Calculated properties

compound  space group  functional  fraction of electron scattering due to polar phonons in the pure crystal at 300 K [%]  thermoelectric power factor (PF) anisotropy ratio, best/worst axis, with electron doping optimised for the best axis (AMSET, T = 300 K)  n-type PF_max at 300 K (AMSET, best axis) [μW/(cm K²)]  AMSET n-type conductivity at 300 K for n = 10¹⁹ cm⁻³ [S/cm]  electron mobility at n = 10¹⁹ cm⁻³ and 300 K (AMSET) [cm² V⁻¹ s⁻¹]
Zn2GeS4  I-42m  AMSET without the carriers' screening of phonons (r2SCAN's bands fitted to HSE06's, with spin-orbit coupling)  96  1.3  2.4  107  67